r2SCAN+SOC run on Y3GaAl2N6 [P3m1] finished: cell volume = 172.7 Å³, number of formula units Z = 1
DFT-PBEsol run on Ti5Ir [C2/m] finished: cell volume (Z = 2) = 188.4 Å³